DFT results

| compound | symmetry | functional | calculated smallest direct band-gap energy Eg,dir [eV] | calculated band gap with SOC [eV] | calculated SOC-corrected minimum direct gap [eV] |
|---|---|---|---|---|---|
| LaNbRh2Bi2 | Pmn21 | HSE06 | 1.16 | 0.95 | 1.04 |